| crystal | space group | method | result |
|---|---|---|---|
| Ni5CuZn3 | P-62m, hexagonal | DFT-r2SCAN | Drude plasma frequency 5.22 eV; rms Fermi velocity ⟨v_F²⟩^(1/2) 4.33 ×10⁵ m/s; λ × ρ_0 8.55 ×10⁻¹⁶ Ω m²; lowest free-carrier plasma energy 4.89 eV; ħω_p (max) 5.83 eV; electrical resistivity times electron mean free path (ρ·λ) for transport along the best axis 6.37 ×10⁻¹⁶ Ω m² |
| GdY2Pd3In3 | Amm2, orthorhombic | DFT-r2SCAN | Drude plasma frequency 3.62 eV; rms Fermi velocity ⟨v_F²⟩^(1/2) 4.03 ×10⁵ m/s; λ × ρ_0 17.7 ×10⁻¹⁶ Ω m²; lowest free-carrier plasma energy 2.87 eV; ħω_p (max) 4.73 eV; electrical resistivity times electron mean free path (ρ·λ) for transport along the best axis 10.9 ×10⁻¹⁶ Ω m² |
| Zr3Co8Cu | R3m, rhombohedral | DFT-r2SCAN | Drude plasma frequency 2.53 eV; rms Fermi velocity ⟨v_F²⟩^(1/2) 1.84 ×10⁵ m/s; λ × ρ_0 17.4 ×10⁻¹⁶ Ω m²; lowest free-carrier plasma energy 2.36 eV; ħω_p (max) 2.61 eV; electrical resistivity times electron mean free path (ρ·λ) for transport along the best axis 17.1 ×10⁻¹⁶ Ω m² |
| CaIrGaAl3 | Pmma | DFT-r2SCAN | Drude plasma frequency 3.99 eV; rms Fermi velocity ⟨v_F²⟩^(1/2) 6.60 ×10⁵ m/s; λ × ρ_0 21.7 ×10⁻¹⁶ Ω m²; lowest free-carrier plasma energy 3.15 eV; ħω_p (max) 4.72 eV; electrical resistivity times electron mean free path (ρ·λ) for transport along the best axis 16.4 ×10⁻¹⁶ Ω m² |
| LaRh2GaSn | P4/nmm, tetragonal | DFT-r2SCAN | Drude plasma frequency 3.54 eV; rms Fermi velocity ⟨v_F²⟩^(1/2) 3.42 ×10⁵ m/s; λ × ρ_0 15.2 ×10⁻¹⁶ Ω m²; lowest free-carrier plasma energy 2.67 eV; ħω_p (max) 3.91 eV; electrical resistivity times electron mean free path (ρ·λ) for transport along the best axis 12.3 ×10⁻¹⁶ Ω m² |
| Zr6MnBi2 | P-62m, hexagonal | DFT-r2SCAN | Drude plasma frequency 1.96 eV; rms Fermi velocity ⟨v_F²⟩^(1/2) 2.50 ×10⁵ m/s; λ × ρ_0 34.6 ×10⁻¹⁶ Ω m²; lowest free-carrier plasma energy 1.03 eV; ħω_p (max) 3.06 eV; electrical resistivity times electron mean free path (ρ·λ) for transport along the best axis 14.5 ×10⁻¹⁶ Ω m² |
| Sr4Pd3Ga | Pmm2, orthorhombic | DFT-r2SCAN | Drude plasma frequency 2.96 eV; rms Fermi velocity ⟨v_F²⟩^(1/2) 4.99 ×10⁵ m/s; λ × ρ_0 30.5 ×10⁻¹⁶ Ω m²; lowest free-carrier plasma energy 1.91 eV; ħω_p (max) 3.65 eV; electrical resistivity times electron mean free path (ρ·λ) for transport along the best axis 21.5 ×10⁻¹⁶ Ω m² |
| YbGaAl | P63/mmc, hexagonal | DFT-r2SCAN | Drude plasma frequency 3.83 eV; rms Fermi velocity ⟨v_F²⟩^(1/2) 4.38 ×10⁵ m/s; λ × ρ_0 15.6 ×10⁻¹⁶ Ω m²; lowest free-carrier plasma energy 3.45 eV; ħω_p (max) 4.00 eV; electrical resistivity times electron mean free path (ρ·λ) for transport along the best axis 14.6 ×10⁻¹⁶ Ω m² |
| La6NiAu2N | P21/c, monoclinic | DFT-r2SCAN | Drude plasma frequency 1.75 eV; rms Fermi velocity ⟨v_F²⟩^(1/2) 2.05 ×10⁵ m/s; λ × ρ_0 35.7 ×10⁻¹⁶ Ω m²; lowest free-carrier plasma energy 1.42 eV; ħω_p (max) 2.16 eV; electrical resistivity times electron mean free path (ρ·λ) for transport along the best axis 24.8 ×10⁻¹⁶ Ω m² |
| ZrTa5C5 | C2/m, monoclinic | DFT-r2SCAN | Drude plasma frequency 3.86 eV; rms Fermi velocity ⟨v_F²⟩^(1/2) 4.93 ×10⁵ m/s; λ × ρ_0 18.0 ×10⁻¹⁶ Ω m²; lowest free-carrier plasma energy 3.41 eV; ħω_p (max) 4.10 eV; electrical resistivity times electron mean free path (ρ·λ) for transport along the best axis 16.3 ×10⁻¹⁶ Ω m² |
| LaYCuZn | F-43m, cubic | DFT-r2SCAN | Drude plasma frequency 4.09 eV; rms Fermi velocity ⟨v_F²⟩^(1/2) 4.90 ×10⁵ m/s; λ × ρ_0 14.8 ×10⁻¹⁶ Ω m² |
| Zr2V3Si | P63/mmc, hexagonal | DFT-r2SCAN | Drude plasma frequency 2.23 eV; rms Fermi velocity ⟨v_F²⟩^(1/2) 2.30 ×10⁵ m/s; λ × ρ_0 25.0 ×10⁻¹⁶ Ω m²; lowest free-carrier plasma energy 2.11 eV; ħω_p (max) 2.29 eV; electrical resistivity times electron mean free path (ρ·λ) for transport along the best axis 23.9 ×10⁻¹⁶ Ω m² |
| V2MoO6 | P42/mnm, tetragonal | r2SCAN+U | Drude plasma frequency 2.52 eV; rms Fermi velocity ⟨v_F²⟩^(1/2) 3.87 ×10⁵ m/s; λ × ρ_0 31.0 ×10⁻¹⁶ Ω m²; lowest free-carrier plasma energy 2.17 eV; ħω_p (max) 2.68 eV; electrical resistivity times electron mean free path (ρ·λ) for transport along the best axis 27.6 ×10⁻¹⁶ Ω m² |
| orthorhombic Ba2HoCu3O7 | - | DFT-r2SCAN | Drude plasma frequency 2.17 eV; rms Fermi velocity ⟨v_F²⟩^(1/2) 3.52 ×10⁵ m/s; λ × ρ_0 38.9 ×10⁻¹⁶ Ω m²; lowest free-carrier plasma energy 0.64 eV; ħω_p (max) 3.24 eV; electrical resistivity times electron mean free path (ρ·λ) for transport along the best axis 18.9 ×10⁻¹⁶ Ω m² |
| NaAu2Sb2 | C2/m, monoclinic | r2SCAN+rVV10 | Drude plasma frequency 3.92 eV; rms Fermi velocity ⟨v_F²⟩^(1/2) 8.19 ×10⁵ m/s; λ × ρ_0 26.9 ×10⁻¹⁶ Ω m²; lowest free-carrier plasma energy 2.57 eV; ħω_p (max) 5.15 eV; electrical resistivity times electron mean free path (ρ·λ) for transport along the best axis 16.2 ×10⁻¹⁶ Ω m² |
| C14 Ta2Ni3Si | - | DFT-r2SCAN | Drude plasma frequency 3.34 eV; rms Fermi velocity ⟨v_F²⟩^(1/2) 3.06 ×10⁵ m/s; λ × ρ_0 14.5 ×10⁻¹⁶ Ω m²; lowest free-carrier plasma energy 2.81 eV; ħω_p (max) 4.20 eV; electrical resistivity times electron mean free path (ρ·λ) for transport along the best axis 9.51 ×10⁻¹⁶ Ω m² |